DFT results

With PBEsol, we obtain for a neutral B interstitial in MgPd7Sb2As2 in C2/m (48-atom cell, from the pure elements) (remark: doubtful) a defect formation enthalpy ΔH_f of 0.5 eV.
Calculations on tetragonal YPd₂Sn₂ in I4/mmm, #139 with r²SCAN yield an interband part of Im ε(ω) at a photon energy of 3 eV of 10 and an interband part of Im ε(ω) at a photon energy of 5 eV of 7.6.
Calculations on Zr₅Te₄ (110) (I4/m) with a Na (100) (Im3̄m) overlayer with r2SCAN+rVV10 yield an ideal work of separation (W_sep) of 0.543 J/m², a shortest nearest-neighbour distance across the interface of 3.03 Å and a work function difference (Na minus Zr₅Te₄) of -0.913 eV.
With r2SCAN+U, we obtain for monoclinic BiMgFeO₅ in P2₁/c, #14 a m_e*[010] of 0.40 m₀, an electron effective mass m* parallel to the reciprocal axis a* of 0.63 m₀ and an electron m* (∥ c) of 0.77 m₀.